Calculated properties

| compound | symmetry | theory | remark | result |
|---|---|---|---|---|
| Rb2CaCl2I2 | I4/mmm | PET-MAD-S 1.6 (machine-learned potential) | - | cell volume (Z = 2) 538.1 Å³ |
| triclinic MoBiO4 | P-1 | r2SCAN meta-GGA | - | unit cell volume 170.0 Å³; number of formula units Z 2 |
| KInBi2 | I4/mmm | DFT-LDA | - | volume of the conventional unit cell 494.9 Å³; number of formula units Z 4; volume per atom 30.93 Å³ |
| Y5Sc3O12 | P-1 | r2SCAN meta-GGA | - | cell volume V 254.4 Å³; number of atoms in the cell 20 |
| cubic Cu3CsS3 | Pm-3n | r2SCAN meta-GGA | - | cell volume 277.2 Å³; number of atoms in the cell 14 |
| 2-manganese tetraphosphide | - | DFT (PBEsol) | - | unit-cell volume 141.7 Å³; number of atoms in the cell 10 |
| Ba9Te2Se | C2/m | HSE06 hybrid DFT | - | unit-cell volume (Z = 2) 1378 Å³ |
| trigonal AgNaSbBr6 | P312 | r2SCAN+rVV10 | - | volume of the conventional unit cell (9 atoms) 271.4 Å³ |
| tetragonal SnInSiSb | P4/nmm | r2SCAN+rVV10 | - | volume of the unit cell 216.2 Å³; number of formula units Z 2 |
| monoclinic Hg3Bi2S2Cl8 | C2/m | PBE0 | - | volume of the unit cell (30 atoms) 837.6 Å³ |
| K2MoOCl5 | I4mm | r2SCAN meta-GGA | - | unit cell volume 461.4 Å³; number of formula units Z 2; volume per atom 25.63 Å³ |
| monoclinic SnGe5P6 | Cm | HSE06+D3(BJ) | - | volume of the conventional unit cell 512.2 Å³; number of atoms in the cell 24; volume per atom 21.34 Å³ |
| tetragonal Pt6MoAl | P4/mmm | DFT (PBEsol) | - | unit-cell volume 118.6 Å³; number of formula units Z 1 |
| ZnHfO3 | R3c | DFT (PBEsol) | doubtful: two programs disagree under PBEsol | volume of the conventional unit cell (hexagonal axes) 345.1 Å³; number of atoms in the cell 30; volume per atom 11.50 Å³ |
| trigonal Ge2Br | P-3m1 | vdW-DF-cx | - | cell volume V 165.4 Å³; number of formula units Z 2 |
| cubic antiperovskite Ca3GeO | Pm-3m | r2SCAN meta-GGA | - | volume of the conventional unit cell 104.1 Å³; number of atoms in the cell 5 |
| orthorhombic Al3InBa | F222 | DFT (PBEsol) | - | unit cell volume 487.2 Å³; number of formula units Z 4 |
| La2YScO | P4/mmm | r2SCAN+rVV10 | - | unit-cell volume 127.0 Å³; number of atoms in the cell 5 |
| monoclinic Mo2ScO6 | P21/c | r2SCAN meta-GGA | - | volume of the unit cell 204.1 Å³; number of formula units Z 2; volume per atom 11.34 Å³ |
| orthorhombic NbTa2CN2 | Ama2 | DFT (PBEsol) | - | volume of the conventional unit cell (24 atoms) 275.4 Å³ |
| monoclinic HgAg2SiSeS3 | Cm | HSE06 hybrid DFT | - | volume of the unit cell 374.2 Å³; number of formula units Z 2 |
| B1 rubidium bromide | - | r2SCAN+D3 | - | cell volume V 323.6 Å³; number of atoms in the cell 8; volume per atom 40.45 Å³ |
| Ga3Al3P5As | P3m1 | r2SCAN meta-GGA | - | volume of the conventional unit cell (Z = 1) 249.6 Å³; volume per atom 20.80 Å³ |
| orthorhombic Ga3SbN2 | Cmc21 | r2SCAN meta-GGA | - | cell volume V (24 atoms) 375.1 Å³ |